Calculations on Ru2O5 (space group No. 15) with r2SCAN meta-GGA yield a bulk modulus B of 170 GPa.
Calculations on AlNa3H6 (space group No. 225) with r2SCAN meta-GGA (remark: has imaginary modes) yield an electronic contribution to the dielectric constant of 3.01, an optical index n of 1.73, a Δn of 0.000, a reflectance in the transparent region below the gap of 0.072, an electronic polarizability αe of 10.9 Å³ per formula unit and a max. polar LO freq. of 1619 cm-1.